DFT results

Within r2SCAN+U, FeZnF5 in P21/c is found to have a bulk modulus of 27 GPa.
Cu4La3P4F2 in I4/mmm was studied in r2SCAN meta-GGA, where its bulk modulus equals 108 GPa.
HfMgF6 in Fm-3m was studied in SevenNet-l3i5 (machine-learned potential), where its bulk modulus equals 80 GPa.
CuPt-ordered GaInP2 in R3m was studied in r2SCAN meta-GGA, where its bulk modulus equals 75 GPa.
Within r2SCAN meta-GGA, Au3Zr5S in P63/mcm is found to have a bulk modulus of 140 GPa.
Within MACE-MPA-0 (machine-learned potential), Cu5AuPt6 in Immm is found to have a bulk modulus of 173 GPa.
AlIn2Sc3N6 in P2/m was studied in PET-OMAD-S (machine-learned potential), where its bulk modulus equals 196 GPa.
In4MgLa5 in P4/mmm was studied in r2SCAN meta-GGA, where its bulk modulus equals 46 GPa.